Calculated properties

We ran r2SCAN on Pt9RhHf2 in P4/mmm, No. 123 and found that its mean Bader basin volume (Hf) is 11.2 Å³, its mean Bader basin volume (Rh) is 14.1 Å³ and its mean Bader basin volume (Pt) is 17.0 Å³.
When Ca2GeAs2 in P2_1/c, No. 14 is calculated with r2SCAN, the mean Bader basin volume (Ca) is 14.6 Å³, the mean Bader basin volume (Ge) is 21.5 Å³ and the mean Bader basin volume (As) is 35.7 Å³.
We ran r2SCAN on Rh4Zn3Sn in R-3m and found that its mean Bader basin volume (Rh) is 16.6 Å³, its mean Bader basin volume (Zn) is 10.8 Å³ and its mean Bader basin volume (Sn) is 14.1 Å³.
When In2RbCsI8 in R-3, No. 148 is calculated with r2SCAN+rVV10, the mean Bader basin volume (Cs) is 44.5 Å³, the mean Bader basin volume (Rb) is 31.4 Å³, the mean Bader basin volume (In) is 21.7 Å³ and the mean Bader basin volume (I) is 56.2 Å³.